DFT results

At the r²SCAN level, Y2ScIn (space group P21/m) shows a unit-cell volume of 223.8 Å³ and a number of formula units Z of 2.